DFT results

Within r2SCAN+rVV10 shifted to the HSE06 gap, TiLaKS$_{4}$ (space group P2$_{1}$/m, #11) is found to have a zero-frequency electronic refractive index of 2.30, a high-frequency dielectric constant ε$_{∞}$ of 5.28, a n(589 nm) of 2.45, a birefringence Δn at long wavelengths of 0.138, an optical anisotropy Δn (589 nm) of 0.176 and a V$_{d}$ of 11.

Ag$_{2}$CaSiSe$_{4}$ (space group I$\bar{4}$2m, #121) was studied in SevenNet-0 (machine-learned potential) (remark: without LO-TO splitting), where its top zone-centre optical mode equals 370 1/cm.

C$_{12}$H$_{2}$AgBr$_{2}$N$_{4}$ (space group P$\bar{1}$, #2) was studied in HSE06 + spin-orbit coupling, where its intrinsic thermopower along the most conductive direction at 300 K equals -27 μV/K, its intrinsic thermopower along the most conductive direction at 600 K equals 55 μV/K, its intrinsic thermopower along the most conductive direction at 900 K equals 64 μV/K, its thermoelectric power of the undoped crystal along its second-best conducting axis at 300 K equals -107 μV/K, its thermoelectric power of the undoped crystal along its second-best conducting axis at 600 K equals -14 μV/K and its thermoelectric power of the undoped crystal along its second-best conducting axis at 900 K equals 7 μV/K.

Within DFT-r2SCAN, SnIrBaGe$_{2}$ (space group I4mm, #107) is found to have a spectral width of the hyperbolic regime of 0.00 eV and a mean imaginary dielectric constant ε₂ due to interband transitions at wavelengths of 800 to 2500 nm of 41.

Within evGW0@r2SCAN, PbCdF$_{6}$ (space group R$\bar{3}$, #148) (at p = 6 GPa) is found to have a calculated band-gap energy of 5.84 eV.

Within OFR2, a (0 1 0)-oriented NiCuMg$_{2}$Ge$_{2}$ surface (space group Ibam, #72) (film 18.5 angstroms in thickness) is found to have a calculated band-gap energy of 0.00 eV.

Within DFT-HSE06, a random alloy of Y2Mo0.5Ti1.5O7 (space group Fd-3m) is found to have a calculated band-gap energy of 1.73 eV.

Sn$_{4}$BiTeSe$_{2}$ (space group P2/m, #10) was studied in r2SCAN+rVV10, where its interband imaginary permittivity ε″ at 3 eV equals 14 and its interband imaginary permittivity ε″ at 5 eV equals 3.1.

The (11-1) surface of PbO (space group C2/c) was studied in DFT-r2SCAN, where its surface energy σ equals 0.15 J m-2.

V$_{2}$CrRbO$_{7}$ (space group P2/c, #13) was studied in r2SCAN+U, where its calculated slope of the minimum direct gap vs. ln(V/V$_{0}$) equals 0.94 eV, its d(log moment)/d(log volume) equals 0.08 and its bulk modulus B equals 57.9 GPa.

Within DFT-HSE06, C$_{12}$H$_{5}$N$_{5}$O$_{2}$S$_{6}$ (space group P$\bar{1}$, #2) is found to have a calculated smallest direct band-gap energy E$_{g}$,dir of 0.86 eV and a calculated SOC-corrected band gap of 0.82 eV.

a GaAs/GaP$_{0.4375}$As$_{0.5625}$ heterostructure, strained to GaAs (001) was studied in HSE06 + spin-orbit coupling, where its conduction band offset E$_{c}$(GaP0.4375As0.5625) − E$_{c}$(GaAs) equals 0.246 eV, its valence band offset E$_{v}$(GaAs) − E$_{v}$(GaP0.4375As0.5625) equals 0.122 eV, its calculated E$_{g}$(GaAs) equals 1.304 eV and its calculated E$_{g}$(GaP0.4375As0.5625) equals 1.672 eV.

CaAc2VO6 (space group P21/c) was studied in DFT-HSE06, where its highest V on-site moment magnitude within atom-centered spheres equals 0.78 Bohr magnetons.

Within r2SCAN+U+rVV10, RbCaTiCl6 (space group C2/c) is found to have an E_above_hull of 32 meV/atom and a density ρ of 2.33 g/cm^3.

Within DFT-r2SCAN, Pt$_{2}$CaAs (space group I$\bar{4}$2d, #122) is found to have a volume per atom of 25.0 Å3/atom.

Nb$_{3}$ZrSi$_{2}$Sn$_{2}$ (space group P$\bar{6}$m2, #187) was studied in HSEsol (remark: doubtful), where its density of states N(E) averaged over approximately E$_{F}$ ± 0.4 eV equals 0.407 states/eV per atom.

Within DFT-r2SCAN, Hg$_{2}$PdCs$_{2}$H$_{4}$ (space group I4/mmm, #139) is found to have an electron occupation of the 5p subshell per cesium atom of 6.0, a centroid of the occupied Cs 5p PDOS (E$_{VBM}$ = 0) of -9.99 eV, an electron occupation of the 4d subshell per palladium atom of 9.3, a centroid of the occupied Pd 4d PDOS (E$_{VBM}$ = 0) of -3.48 eV, an electron occupation of the 5d subshell per mercury atom of 10 and a centroid of the occupied Hg 5d PDOS (E$_{VBM}$ = 0) of -7.34 eV.

Within r2SCAN + spin-orbit coupling, SnTl$_{2}$O$_{3}$ (space group Pnma, #62) is found to have a n$_{i}$ at 900 K of 1.9e+16 cm⁻³.

Within DFT-r2SCAN, Ni2Rh (space group C2/c) is found to have an average atomic basin volume of nickel from Bader analysis of 10.6 Å^3 and an average atomic basin volume of rhodium from Bader analysis of 14.4 Å^3.

half-Heusler SnPtHf was studied in optB88-vdW, where its calculated band-gap energy equals 0.89 eV.

Pd(110) [Fm$\bar{3}$m]/WC(10$\bar{1}$0) [P$\bar{6}$m2] was studied in r2SCAN+rVV10, where its ideal work of separation (W$_{sep}$) equals 4.27 J m-2, its shortest interfacial contact distance equals 1.96 Å and its Φ(Pd) − Φ(WC) equals -0.67 eV.

Al$_{9}$Ni$_{3}$Ca$_{2}$ (space group C2/c, #15) was studied in DFT-r2SCAN, where its (ρλ)_max (worst transport axis) equals 66.3 ×10⁻¹⁶ Ω m².

Within r2SCAN with HSE06 band edges, Na on Ga's site in Na2Ga2GeO6 (space group C2/m) (remark: further charges may be stable) is found to have a full width at half maximum of the emission band at 300 K for electron capture at charge -1 of 0.69 eV.

spiroffite-type Co$_{2}$Te$_{3}$O$_{8}$ was studied in r2SCAN+U, where its net magnetization equals 0.00 μB/atom.